Computed values

PbF2 (space group Fm-3m) by r²SCAN -> heat of formation -2.56 eV/atom; vs expt.: formation enthalpy = -675.99 kJ/mol (β, 298.15 K)
CoCeH5 (space group Cmcm) by r²SCAN -> heat of formation -0.47 eV/atom